DFT results

Task: estimate the HSE06 result for ZrPtPb (F-43m).
Answer: mass per unit volume 12.28 g/cm^3, mean nearest-neighbor separation 2.788 angstrom, a-axis lattice constant 6.439 angstrom and ⟨d⟩ from the Zr site to its 4 NNs 2.788 angstrom

Q: What does r2SCAN+rVV10 give for orthorhombic Cs3Au7 (Cmmm, orthorhombic)?
A: The mass per unit volume is 10.46 g/cm^3, the energy relative to competing phases is -35 meV per atom, the E_coh per atom is 3.14 eV atom⁻¹ and the DOS at EF is 0.21 per eV per atom.

Task: estimate the r2SCAN+U result for monoclinic NiHf2O6 (P2_1/c, monoclinic).
Answer: mass per unit volume 8.97 g/cm^3, energy relative to competing phases 145 meV per atom and DOS at EF 0.34 per eV per atom

Task: estimate the r2SCAN result for orthorhombic Pt2CoSi (Fmmm, orthorhombic).
Answer: mass per unit volume 14.78 g/cm^3, mean nearest-neighbor separation 2.435 angstrom, a-axis lattice constant 7.342 angstrom, unit-cell parameter b 7.389 angstrom, length of lattice vector c 7.906 angstrom and ⟨d⟩ from the Co site to its 2 NNs 2.341 angstrom

Q: What does r2SCAN+rVV10 give for amorphous Si51Al49 oxynitride with 6% N (remark: a learned potential made the glass)?
A: The mass density ρm is 2.648 g/cm^3, the E is 104.131 GPa, the mean cationic coordination number ⟨CN⟩ is 4.139, the bond length averaged over all bonds is 1.718 angstrom and the per-atom formation energy is -2.901 eV atom⁻¹.

Task: estimate the r2SCAN result for InGaS2 (Pmn21).
Answer: mass per unit volume 4.44 g/cm^3, energy relative to competing phases 54 meV per atom and E_coh per atom 3.46 eV atom⁻¹

Q: What does r2SCAN+rVV10 give for a-Sb9Se91 (remark: a learned potential made the glass)?
A: The mass density ρm is 4.447 g/cm^3.

Q: What does r2SCAN give for t-LiMnO2?
A: The mass per unit volume is 4.25 g/cm^3, the energy relative to competing phases is 18 meV per atom and the E_coh per atom is 4.81 eV atom⁻¹.
As measured, LiMnO2 (orthorhombic, Pmmn) has a density of 4.2 g/cm³.

Task: estimate the r2SCAN result for orthorhombic Zn2GaPS2 (Cmc2_1, orthorhombic).
Answer: mass per unit volume 4.11 g/cm^3, energy relative to competing phases 48 meV per atom and E_coh per atom 3.29 eV atom⁻¹

Q: What does r2SCAN+rVV10 give for amorphous 44.9Al2O3·55.1CaO (remark: a learned potential made the glass)?
A: The mass density ρm is 2.948 g/cm^3, the E is 97.143 GPa, the mean cationic coordination number ⟨CN⟩ is 4.881, the bond length averaged over all bonds is 2.066 angstrom and the per-atom formation energy is -3.275 eV atom⁻¹.

Task: estimate the PBEsol result for tetragonal La5InS4 (I4/m, tetragonal).
Answer: mass per unit volume 5.93 g/cm^3 and DOS at EF 0.43 per eV per atom

Q: What does r2SCAN+U give for triclinic FeCr3(PO4)6 (P1, triclinic)?
A: The mass per unit volume is 3.09 g/cm^3.

Task: estimate the r2SCAN result for orthorhombic AuAl (Pnma, orthorhombic).
Answer: mass per unit volume 10.77 g/cm^3, energy relative to competing phases 5 meV per atom, E_coh per atom 3.91 eV atom⁻¹ and DOS at EF 0.23 per eV per atom
As measured, AuAl (monoclinic B31, P21/m) has a density of 10.7 g/cm³.

Q: What does r2SCAN give for tetragonal Ca2CuAuN (P4/mmm, tetragonal)?
A: The mass per unit volume is 6.421 g/cm^3, the mean nearest-neighbor separation is 2.360 angstrom, the a-axis lattice constant is 4.945 angstrom, the length of lattice vector c is 3.751 angstrom and the ⟨d⟩ from the Cu site to its 2 NNs is 1.876 angstrom.

Task: estimate the optB86b-vdW result for laitakarite (Bi4Se3).
Answer: mass per unit volume 8.34 g/cm^3 and DOS at EF 0.06 per eV per atom

Q: What does r2SCAN+rVV10 give for zinc-blende CdTe (F-43m, cubic)?
A: The mass per unit volume is 5.75 g/cm^3, the energy relative to competing phases is -287 meV per atom and the E_coh per atom is 2.43 eV atom⁻¹.
Experimentally, it has a density of 5.86 g/cm³ (300 K) and a cohesive energy of 2.08 eV per atom (zincblende).

Task: estimate the r2SCAN+rVV10 result for a-Ge37Sb22Te41 (remark: a learned potential made the glass).
Answer: mass density ρm 5.681 g/cm^3, E 30.367 GPa, average atomic coordination 3.060, bond length averaged over all bonds 2.722 angstrom and per-atom formation energy 0.075 eV atom⁻¹

Q: What does r2SCAN give for amorphous Fe63Zr12B25 alloy (remark: a learned potential made the glass)?
A: The mass density ρm is 7.100 g/cm^3 and the per-atom formation energy is -0.061 eV atom⁻¹.

Q: What does r2SCAN give for amorphous Fe68B18Zr14 (remark: a learned potential made the glass)?
A: The dens. is 7.21 g/cm^3.

Task: estimate the r2SCAN+rVV10 result for tetragonal RbAgSnBi2 (I4mm, tetragonal).
Answer: mass per unit volume 7.67 g/cm^3, energy relative to competing phases 31 meV per atom, E_coh per atom 2.71 eV atom⁻¹ and DOS at EF 0.29 per eV per atom

Q: What does r2SCAN give for orthorhombic ordered Ti1.5Hf1.5V (Immm, orthorhombic)?
A: The mass per unit volume is 9.016 g/cm^3, the mean nearest-neighbor separation is 2.705 angstrom, the a-axis lattice constant is 3.342 angstrom, the unit-cell parameter b is 4.608 angstrom, the length of lattice vector c is 18.68 angstrom and the ⟨d⟩ from the Hf site to its 8 NNs is 2.909 angstrom.

Q: What does r2SCAN+rVV10 give for MgAl2O4 spinel?
A: The mass per unit volume is 3.59 g/cm^3, the energy relative to competing phases is -33 meV per atom and the E_coh per atom is 6.26 eV atom⁻¹.
When it is measured, the density is 3.578 g/cm³ (spinel, 298 K) and the cohesive energy is 6.101 eV per atom.

Q: What does r2SCAN+rVV10 give for Cs2ZrSnTe4 (P2/m)?
A: The mass per unit volume is 5.44 g/cm^3, the energy relative to competing phases is 21 meV per atom, the E_coh per atom is 3.63 eV atom⁻¹ and the DOS at EF is 0.03 per eV per atom.

Q: What does r2SCAN+rVV10 give for Cd2Sn2SbAs3 (C2)?
A: The mass per unit volume is 5.69 g/cm^3, the energy relative to competing phases is 11 meV per atom, the E_coh per atom is 2.83 eV atom⁻¹ and the DOS at EF is 0.00 per eV per atom.

Q: What does r2SCAN give for rhombohedral ScW2B6 (R-3m, rhombohedral)?
A: The mass per unit volume is 9.47 g/cm^3, the energy relative to competing phases is 15 meV per atom, the E_coh per atom is 6.94 eV atom⁻¹ and the DOS at EF is 0.18 per eV per atom.

Q: What does r2SCAN give for cubic TiCoNiSi (F-43m, cubic)?
A: The mass per unit volume is 6.80 g/cm^3.

Task: estimate the r2SCAN result for low quartz (SiO2).
Answer: mass per unit volume 2.63 g/cm^3, energy relative to competing phases -390 meV per atom and E_coh per atom 6.47 eV atom⁻¹
Experimentally, SiO2 (P3221) has a density of 2.65 g/cm³ (β-quartz (low-temperature form, trigonal), 293 K) and a cohesive energy of 1857 kJ/mol (α-quartz, 298 K, atomisation enthalpy at 25 °C).

Q: What does r2SCAN+rVV10 give for Sr2AlSi2O6N (P-421m)?
A: The mass per unit volume is 3.86 g/cm^3, the energy relative to competing phases is -17 meV per atom and the E_coh per atom is 6.33 eV atom⁻¹.

Task: estimate the r2SCAN result for trigonal CsKHfF6 (P312, trigonal).
Answer: mass per unit volume 3.718 g/cm^3, mean nearest-neighbor separation 2.191 angstrom and a-axis lattice constant 6.430 angstrom

Q: What does r2SCAN give for monoclinic Ta2Zn4N (P2/m, monoclinic)?
A: The mass per unit volume is 10.68 g/cm^3, the energy relative to competing phases is 92 meV per atom, the E_coh per atom is 4.18 eV atom⁻¹ and the DOS at EF is 0.34 per eV per atom.

Task: estimate the r2SCAN result for orthorhombic SrCu2F6 (Pmn2_1, orthorhombic).
Answer: mass per unit volume 4.34 g/cm^3, energy relative to competing phases 63 meV per atom and E_coh per atom 4.24 eV atom⁻¹

Task: estimate the r2SCAN result for Zr3ON (R-3).
Answer: mass per unit volume 6.99 g/cm^3, energy relative to competing phases 38 meV per atom, E_coh per atom 6.89 eV atom⁻¹ and DOS at EF 0.50 per eV per atom